{"formula": "O3-NaRhO2", "sg": "R-3m", "case": "at 300 K", "xc": "r2SCAN", "κL [W m⁻¹ K⁻¹]": 39, "isotopically pure κph [W m⁻¹ K⁻¹]": 39, "lattice thermal conductivity at a grain size of 100 nm [W m⁻¹ K⁻¹]": 24, "phonon thermal diffusivity Dph [mm²/s]": 13, "ρc_v [MJ/(m³ K)]": 3.00, "heat-capacity-weighted mean anharmonic linewidth relative to frequency (%)": 1.0}
{"formula": "WMoSe4", "sg": "P-6m2", "case": "at 300 K", "xc": "r²SCAN+rVV10", "phonon thermal conductivity along the a axis [W m⁻¹ K⁻¹]": 52, "κL,b [W m⁻¹ K⁻¹]": 52, "κ_lat (c axis) [W m⁻¹ K⁻¹]": 1.7}